Computed values

Q: What does r²SCAN give for Ag2MnV2Se6 [C2/m]?
A: The NN V–Se separation is 2.45 Å, the NN Ag–Se separation is 2.49 Å and the NN Mn–Se separation is 2.49 Å.

Q: What does r²SCAN+U+rVV10 give for AgFeO(SeO3) [#62]?
A: The calculated E_g (direct) is 1.89 eV.

Q: What does r²SCAN give for Au2TiAl [#225]?
A: The Au 5d orbital occupancy per atom is 9.6, the centroid of the occupied Au 5d PDOS (E_F = 0) is -5.74 eV, the Ti 3d orbital occupancy per atom is 2.9, the centroid of the occupied Ti 3d PDOS (E_F = 0) is -2.38 eV, the Al 3p orbital occupancy per atom is 2.7 and the centroid of the occupied Al 3p PDOS (E_F = 0) is -4.17 eV.

Task: estimate the r²SCAN+U result for CdMn2O4 [I41/amd] (at 300 K).
Answer: lattice component of thermal conductivity (κ_l) 8.7 W m-1 K-1, lattice thermal conductivity κ_pure of isotopically pure material 8.8 W m-1 K-1, lattice thermal conductivity at a grain size of 100 nm 6.3 W m-1 K-1, lattice component of thermal diffusivity 3.3 mm²/s, C_V 2.69 MJ/(m³ K) and heat-capacity-weighted anharmonic linewidth (% of frequency) 1.9

Task: estimate the WC result for VPd2Pt [P4/mmm].
Answer: magnetization M 0.3 μ_B/atom

Task: estimate the r²SCAN+rVV10 result for Ni2B [I4/mcm].
Answer: formation energy from the elements -0.3 eV per atom
Experiment gives Ni2B (I4/mcm) a formation enthalpy of -63.8 kJ/mol (tetragonal, 298 K).

Q: What does r²SCAN+rVV10 give for Tl3UNp2Te6 [#12]?
A: The VB effective density of states at 300 K is 1.5e+19 per cm³, the valence-band separation E_v1 − E_v2 within the VBM spin channel is 0.08 eV and the depth of the opposite-spin valence-band top below the VBM is 0.61 eV.

Task: estimate the r²SCAN result for La2NiZrS5 [#36].
Answer: unscreened plasma frequency 0.37 eV, rms Fermi velocity ⟨v_F²⟩^(1/2) 1.54 ×10⁵ m/s, figure of merit ρ_0λ 611 ×10⁻¹⁶ Ω m², minimum plasma energy ħω_p 0.29 eV, maximum plasma energy ħω_p 0.47 eV and electrical resistivity times electron mean free path (ρ·λ) for transport along the best axis 409 ×10⁻¹⁶ Ω m²

Task: estimate the PBEsol+DMFT result for TiAg3 [P63/mmc].
Answer: maximum long-time d-shell magnetic moment in the paramagnetic phase 0.878 μ_B, maximum equal-time d-shell moment 1.859 μ_B and quasiparticle mass renormalization 1.674

Q: What does r²SCAN give for Fe4Rh [#166]?
A: The D(E_F) is 0.38 per eV per atom.

Q: What does HSE06 with spin–orbit coupling give for conduction electrons in Cs2P3 [#69]?
A: The thermopower S with 1e+18 carriers/cm³ at 300 K is -532 uV/K, the thermopower S with 1e+19 carriers/cm³ at 300 K is -337 uV/K, the thermopower S with 1e+20 carriers/cm³ at 300 K is -166 uV/K and the thermopower S with 1e+21 carriers/cm³ at 300 K is -51 uV/K.

Task: estimate the HSE result for pyrochlore Cd2Ta2O7.
Answer: static k value 135

Task: estimate the r²SCAN result for CaZnOSe [#62].
Answer: formation energy from the elements -2.0 eV per atom

Task: estimate the HSE result for Rb3PbCr2Cl9 [#5].
Answer: calculated E_g (direct) 2.51 eV and calculated E_g^SOC 2.38 eV

Q: What does vdW-DF2 give for the (100) face of FeRh2Pt [#119] (5.7 Å film)?
A: The average DOS within approximately ±0.2 eV of the Fermi level is 1.704 states/eV per atom, the spin polarization around the Fermi energy is -2.28 % and the maximum local spin moment is 3.024 μ_B.

Task: estimate the HSE result for Cs3ScF6 [P4/mnc].
Answer: calculated E_g (direct) 8.53 eV and calculated E_g^SOC 8.40 eV

Task: estimate the r²SCAN result for BaSrAu4 [Immm].
Answer: unscreened Drude ħω_p 4.37 eV, smallest principal Drude plasma energy ħω_p 3.39 eV, lowest volume plasmon energy E_p 7.55 eV, plasmonic figure of merit −ε′/ε″ at 633 nm 0.00, solar absorptance at zero transmittance 50 % and luminous transmittance of a 10 nm thick film 39 %

Task: estimate the PET-OMat-S (machine-learned potential) result for Fe2CoGe [P4/mmm] (-0.5% biaxial strain in the (100) plane).
Answer: softest optical mode frequency at q = 0 (negative if unstable) 150.7 cm⁻¹

Q: What does r²SCAN+rVV10 give for Tl5YBr8 [#1]?
A: The convex hull distance ΔE_hull is 36 meV atom⁻¹, the E_coh per atom is 3.28 eV per atom, the mass per unit volume is 6.43 g/cm^3 and the formation energy with SOC is -1.216 eV per atom.

Task: estimate the r²SCAN result for Zr2CS MAX phase [P63/mmc].
Answer: average frequency weighted by the Zr partial VDOS 198 cm⁻¹, average frequency weighted by the C partial VDOS 529 cm⁻¹ and average frequency weighted by the S partial VDOS 286 cm⁻¹

Q: What does r²SCAN give for CsKRhF6 [#149]?
A: The NN Rh–F separation is 1.92 Å, the NN K–F separation is 2.62 Å and the NN Cs–F separation is 3.01 Å.

Task: estimate the r²SCAN result for Cd3O2S [#9] (at 300 K).
Answer: κ_L along a in a single 100 nm grain 2.8 W m-1 K-1, lattice thermal conductivity along the b axis within a single 100 nm grain 2.4 W m-1 K-1 and c-axis lattice thermal conductivity of a single 100 nm grain 2.9 W m-1 K-1

Q: What does r²SCAN give for PdS2 [Pnnm]?
A: The magnetization M is 0.0 μ_B/atom.

Task: estimate the r²SCAN with HSE06 band edges result for N on the S site (N(S)) in monoclinic Cu2SiS3 [#9] (site 4a at 0.39 0.08 0.14, in the growth that favours it most).
Answer: E_f(q = 0, E_F = E_VBM) 2.39 eV and E_f(q = -1, E_F = E_VBM) 2.52 eV

Q: What does r²SCAN give for Y2MgPt4Ge3 [#115]?
A: The Y 4d orbital occupancy per atom is 2.0, the centroid of the occupied Y 4d PDOS (E_F = 0) is -2.79 eV, the Pt 5d orbital occupancy per atom is 9.0, the centroid of the occupied Pt 5d PDOS (E_F = 0) is -3.96 eV, the Ge 4s orbital occupancy per atom is 1.4 and the centroid of the occupied Ge 4s PDOS (E_F = 0) is -9.51 eV.

Q: What does r²SCAN give for Sr3Pd2Zn9 [Immm]?
A: The optical dielectric constant (real part, 633 nm) is -13 and the dielectric loss factor ε″ at 633 nm wavelength is 14.

Q: What does HSEsol give for Ag2Pt [#164]?
A: The calculated bandgap energy is 0.0 eV.

Task: estimate the r²SCAN result for the Pt interstitial (Pt(i)) in non-crystalline InGaZnO4 (mean over sites, Fermi level at the valence band's top, against fcc Pt) (remark: the same calculation in HSE06 failed its lab check; a learned potential made the glass).
Answer: E_form for charge state +3 -0.51 eV, E_form for charge state +2 -0.49 eV, E_form for charge state +1 1.16 eV and E_form for charge state 0 2.39 eV

Q: What does r²SCAN+rVV10 give for cubic cadmium sulfide (100) with a silver gallium sulfide (101) overlayer?
A: The work of separation (WoS) is 0.651 J m⁻², the minimum distance across the interface d_min is 2.39 Å and the interfacial dipole energy is 0.234 eV.

Task: estimate the r²SCAN result for Cu2MgMnS4 [#121].
Answer: λ_dip (reflectance) 660 nm and reflectance at the local minimum of the reflection spectrum 4 %

Task: estimate the GGA-PBEsol result for the (001) face of Ba3Al2Sn2 [#71].
Answer: E_vac − E_F 1.9 eV

Q: What does r²SCAN give for Sc4Ni2Pt [#166]?
A: The ⟨q_Bader⟩(Sc) is 1.46 e, the ⟨q_Bader⟩(Ni) is -1.85 e and the ⟨q_Bader⟩(Pt) is -2.15 e.